{"compound": "TiW4Se10", "space_group": "P-3m1", "method": "GFN1-xTB (tight binding)", "unit-cell volume [Å³]": 269.7, "number of formula units Z": 1, "volume per atom [Å³]": 17.98}
{"compound": "SrTeO3", "space_group": "Ama2", "method": "r²SCAN", "unit cell volume [Å³]": 332.4, "number of formula units Z": 4}
{"compound": "Hg3ZnTe4", "space_group": "Pc", "method": "PBEsol", "unit-cell volume [Å³]": 525.2, "number of formula units Z": 2, "volume per atom [Å³]": 32.83}
{"compound": "CaBe3TeO7", "space_group": "P63mc", "method": "r²SCAN", "unit cell volume [Å³]": 228.7, "number of atoms in the cell": 24, "volume per atom [Å³]": 9.530}